Calculated properties

We ran r²SCAN on Cs2AlBr5 (space group P4/mmm) and found that its unit cell volume is 310.8 Å³ and its number of atoms in the cell is 8.
When tetragonal Mo2RuCo (space group P4/mmm) is calculated with r²SCAN, the unit cell volume is 54.72 Å³, the number of atoms in the cell is 4 and the volume per atom is 13.68 Å³.